Calculated properties

| compound | space group | system | theory | remark | result |
|---|---|---|---|---|---|
| Sn2Ga2Ti | #123 | - | r2SCAN | - | volume 21.2 Å³/atom |
| Ti6O2N (0001) | #162 | top layer 2 O, then 3 Ti | r2SCAN | - | work function 4.44 eV |
| ZrO2 | #137 | iron at an interstitial site | HSE06 | further charges may be stable | emission width at 300 K (electron capture at charge +3) 0.67 eV |
| AuAgO2 | #14 | hole transport | r²SCAN with spin–orbit coupling | The undoped crystal's own electrons and holes change the coefficient by 10 μV/K or more up to 10¹⁹ per cm³ at 900 K, and the second set's often at heavier doping and lower temperature too. Those values, of which some even have their sign reversed, hang on the gap, and on giving electrons and holes the same relaxation time. r2SCAN usually makes a gap too narrow. HSE06 gives these bands a gap of 1.85 eV | Seebeck coefficient at 300 K (doping 1e+18 per cm³) 535 μV/K; Seebeck coefficient at 300 K (doping 1e+19 per cm³) 339 μV/K; Seebeck coefficient at 300 K (doping 1e+20 per cm³) 163 μV/K; Seebeck coefficient at 300 K (doping 1e+21 per cm³) 84 μV/K |
| FeNi9Ge2 | P4/mmm | - | r2SCAN | - | mean Bader basin volume (Fe) 10.0 Å³; mean Bader basin volume (Ni) 10.8 Å³; mean Bader basin volume (Ge) 12.4 Å³ |
| AuZr5Sb3 | #193 | - | r2SCAN | - | mean Bader basin volume (Zr) 16.3 Å³; mean Bader basin volume (Au) 23.6 Å³; mean Bader basin volume (Sb) 29.6 Å³ |
| AgDyTe2 | #113 | - | r²SCAN+rVV10 and r²SCAN | - | largest shear thickness coupling k2 2.4 %; largest clamped film e31f 0.61 C/m²; largest harvesting figure 2.5 GPa |
| RuB | Immm | - | r2SCAN | - | reflectance (450 nm) 39 %; reflectance (550 nm) 37 %; reflectance (633 nm) 41 %; reflectance (650 nm) 42 % |